First-principles data

NbFe2 (space group Fd-3m)
functional: r2SCAN
interband part of Im ε(ω) at a photon energy of 0.5 eV: 61
interband part of Im ε(ω) at a photon energy of 0.75 eV: 49
interband part of Im ε(ω) at a photon energy of 1 eV: 42
interband part of Im ε(ω) at a photon energy of 1.25 eV: 40
interband part of Im ε(ω) at a photon energy of 1.5 eV: 28
interband part of Im ε(ω) at a photon energy of 2 eV: 30

Cu8Ag (space group Immm)
functional: r2SCAN
interband part of Im ε(ω) at a photon energy of 3 eV: 6.4
interband part of Im ε(ω) at a photon energy of 5 eV: 6.3

AlIrRuSc (space group F4̄3m, #216)
functional: r2SCAN
interband part of Im ε(ω) at a photon energy of 0.5 eV: 59
interband part of Im ε(ω) at a photon energy of 0.75 eV: 28
interband part of Im ε(ω) at a photon energy of 1 eV: 15
interband part of Im ε(ω) at a photon energy of 1.25 eV: 7.3
interband part of Im ε(ω) at a photon energy of 1.5 eV: 10
interband part of Im ε(ω) at a photon energy of 2 eV: 17

Sn₇Pt₂La₃ (space group Cmmm, #65)
functional: r2SCAN
interband part of Im ε(ω) at a photon energy of 3 eV: 15
interband part of Im ε(ω) at a photon energy of 5 eV: 7.7

Cr₇Ta₆ (space group R3̄m, #166)
functional: r2SCAN
interband part of Im ε(ω) at a photon energy of 0.5 eV: 54
interband part of Im ε(ω) at a photon energy of 0.75 eV: 54
interband part of Im ε(ω) at a photon energy of 1 eV: 45
interband part of Im ε(ω) at a photon energy of 1.25 eV: 38
interband part of Im ε(ω) at a photon energy of 1.5 eV: 38
interband part of Im ε(ω) at a photon energy of 2 eV: 41

CaScTaIr2 (space group I-4m2)
functional: r2SCAN
interband part of Im ε(ω) at a photon energy of 3 eV: 11
interband part of Im ε(ω) at a photon energy of 5 eV: 12

Au₅AgCu₄ (space group P4/mmm, #123)
functional: r2SCAN
interband part of Im ε(ω) at a photon energy of 3 eV: 7.0
interband part of Im ε(ω) at a photon energy of 5 eV: 4.7

Rh₁₂Sc₂Si₇ (space group P3̄, #147)
functional: r2SCAN
interband part of Im ε(ω) at a photon energy of 0.5 eV: 60
interband part of Im ε(ω) at a photon energy of 0.75 eV: 53
interband part of Im ε(ω) at a photon energy of 1 eV: 49
interband part of Im ε(ω) at a photon energy of 1.25 eV: 39
interband part of Im ε(ω) at a photon energy of 1.5 eV: 34
interband part of Im ε(ω) at a photon energy of 2 eV: 24

Zn₃Co₂Ti₃ (space group P6̄2m, #189)
functional: r2SCAN
interband part of Im ε(ω) at a photon energy of 3 eV: 19
interband part of Im ε(ω) at a photon energy of 5 eV: 7.4

AlCo₂ (space group Cmcm, #63)
functional: r2SCAN
interband part of Im ε(ω) at a photon energy of 3 eV: 12
interband part of Im ε(ω) at a photon energy of 5 eV: 6.5

Sr2MnCrO6 (space group Fm-3m)
functional: r2SCAN+U
interband part of Im ε(ω) at a photon energy of 3 eV: 6.3
interband part of Im ε(ω) at a photon energy of 5 eV: 4.9

GaIrMnV (space group I4̄m2, #119)
functional: r2SCAN
interband part of Im ε(ω) at a photon energy of 3 eV: 19
interband part of Im ε(ω) at a photon energy of 5 eV: 9.4